According to r2SCAN+U, SrV(PO4)2 in P-1 has a formation energy of -2.68 eV/atom. At the r²SCAN level, CaZn3Si in Imma shows a formation energy of -0.26 eV/atom. At the LDA level, AgAu3Sb in C2/c (remark: doubtful: it includes the strain energy of another functional's geometry) shows a formation energy of 0.03 eV/atom. At the r²SCAN level, UTaN2 in Pnma shows a formation energy of -1.49 eV/atom.